Simulation summary

At the HSE level, KScS2O8 in P-3m1 shows a unit cell volume (Z = 1) of 187.3 Å³.
According to PET-MAD-S 1.6 (machine-learned potential), Al4GaInN6 in Cm has a unit cell volume (24 atoms) of 272.5 Å³.
According to r²SCAN, SnPt3Rh in Cmcm has a unit cell volume of 315.8 Å³ and a number of formula units Z of 4.
At the r²SCAN level, AlPt5Ti in P4/mmm shows a cell volume V of 108.9 Å³ and a number of atoms in the cell of 7.
According to DFT-LDA, NbWS4 in P2/m has a unit cell volume of 105.5 Å³ and a number of formula units Z of 1.
At the GGA-PBEsol level, CuScTe2 in R3m shows a unit-cell volume (hexagonal axes, Z = 3) of 306.1 Å³.
According to SevenNet-0 (machine-learned potential), RbO3Cl in R3m has a unit cell volume (hexagonal axes) of 292.8 Å³ and a number of atoms in the cell of 15.
At the PBE+D3 level, InAu in P4/mmm shows a unit cell volume of 41.54 Å³ and a number of formula units Z of 1.